DFT results

| compound | space group | case | method | remark | result |
|---|---|---|---|---|---|
| monoclinic TaCoTlS$_{3}$ | P2$_{1}$/m | - | r2SCAN | - | magnetisation 0.12 T; spin polarisation at Fermi level -27 % |
| hexagonal indium nitride | - | +3% shear deformation between [11$\bar{2}$0] and [1$\bar{1}$00] | GFN1-xTB (tight binding) | - | energy relative to the unstrained cell 1.505 meV/atom; shear stress 0.923 GPa |
| Fd$\bar{3}$m ZnGa$_{2}$O$_{4}$(100)/Pnnm FeSe$_{2}$(101) | - | - | r²SCAN+rVV10 | - | shortest distance across 1.96 Å; interface dipole 0.47 eV |
| zinc-blende AlAs | F-43m | Ge on As's site | HSE06 | - | transition level above valence band (+1/0) 0.13 eV; transition level below conduction band (+1/0) 1.96 eV; transition level above valence band (0/-1) 0.52 eV; transition level below conduction band (0/-1) 1.58 eV |
| tetragonal ordered Ba$_{0.25}$Sr$_{0.75}$TiO$_{3}$(100) slab | I4mm | outermost layer Ti$_{4}$O$_{8}$, subsurface BaSr$_{3}$O$_{4}$, from the bulk band edges | HSE06 | - | surface ionization energy 7.2 eV |
| Pd5Ag2 | C2/c | (001) surface, 10.7 Å film | PBEsol | - | work function 4.9 eV |
| Y3Ni3Al | Cmcm | - | r2SCAN | - | mean Bader charge (Y) 1.48 e; mean Bader charge (Ni) -1.66 e; mean Bader charge (Al) 0.54 e |
| amorphous Al2O3 on InP(001) | - | - | r²SCAN with hybrid band edges | a learned potential made the glass; this method failed its lab check | hole barrier 3.20 eV; photoemission threshold 3.92 eV |
| Sr2V2O4(SeO3)3 | P21/c | - | r²SCAN + SOC | - | valence spin splitting 0.00 meV; valence spin splitting coefficient α 0.00 eV Å; conduction spin splitting 0.00 meV; conduction spin splitting coefficient α 0.00 eV Å |
| orthorhombic Ti$_{2}$HfC | Cmmm | - | r2SCAN | - | states at Fermi level with spin-orbit coupling 0.73 per eV per atom; cohesive energy with spin-orbit coupling 6.23 eV/atom |
| triclinic C$_{14}$H$_{15}$N$_{3}$O$_{5}$S$_{2}$ | P1 | - | r²SCAN+rVV10 | - | electrons per atom (filled shells, N 2p) 3.3; band centre from the valence band top (filled shells, N 2p) -6.09 eV; electrons per atom (filled shells, S 3p) 2.7; band centre from the valence band top (filled shells, S 3p) -3.69 eV |
| SrMgIn11 | C2/m | - | r2SCAN | - | mean Bader basin volume (Sr) 23.6 Å³; mean Bader basin volume (Mg) 7.7 Å³; mean Bader basin volume (In) 29.3 Å³ |
| Ni3RuSi4 | Pm | - | r2SCAN | - | elastic constant (C11) 360 GPa; elastic constant (C12) 155 GPa; elastic constant (C13) 134 GPa; elastic constant (C22) 236 GPa; elastic constant (C23) 140 GPa; elastic constant (C33) 335 GPa |
| cubic BiPtTi$_{6}$ | Pm$\bar{3}$ | - | r2SCAN | - | largest spin moment within a sphere 0.29 μB |
| Ba2In5P5 | Pnma | interstitial H | DD-RSH-CAM | - | transition level above valence band (+1/-1) 0.19 eV; transition level below conduction band (+1/-1) 0.64 eV |
| monoclinic BiGdSr$_{2}$O$_{6}$ | P2$_{1}$/c | absolute temperature 300 K | r2SCAN | - | lattice thermal conductivity (a) 3.2 W/(m K); lattice thermal conductivity (b) 3.1 W/(m K); lattice thermal conductivity (c) 3.1 W/(m K) |
| ZnIn2Se3S | P1 | - | r²SCAN+rVV10 and r²SCAN | - | electron Frohlich coupling 0.462; electron polaron binding 13 meV; electron polaron mass 0.17 m_e; hole Frohlich coupling 0.951; hole polaron binding 27 meV; mean longitudinal polar phonon 28 meV |
| cubic In$_{5}$Se$_{8}$ | F$\bar{4}$3m | - | r²SCAN+rVV10 | - | hydrostatic bulk modulus 45.8 GPa |
| triclinic Mo$_{2}$RuSe$_{4}$ | P$\bar{1}$ | H interstitial | r²SCAN with HSE06 band edges | - | transition level above valence band (+1/0) 0.82 eV; transition level below conduction band (+1/0) 0.10 eV |
| monoclinic AlGaO$_{3}$ | C2/m | n-type carriers | r²SCAN + SOC | - | highest power factor over relaxation time (300 K) 2.4 ×10¹⁰ W/(m K² s); highest power factor over relaxation time (600 K) 6.7 ×10¹⁰ W/(m K² s); highest power factor over relaxation time (900 K) 12 ×10¹⁰ W/(m K² s) |
| ZnSnAsP | I212121 | C on As's site | r²SCAN with HSE06 band edges | - | transition level above valence band (0/-1) 0.02 eV; transition level below conduction band (0/-1) 1.12 eV |
| rhombohedral Y$_{8}$C$_{3}$NSe$_{3}$ | R$\bar{3}$m | - | r2SCAN | - | bulk modulus 99 GPa |
| α-magnesium pyrophosphate | P2$_{1}$/c | - | HSE06 | - | calculated band gap 7.3 eV |
| rhombohedral Mo$_{2}$VTiO$_{6}$ | R3 | - | r²SCAN+U | - | quadrupole coupling size (V) 0.413 MHz; highest NQR line (V) 0.089 MHz |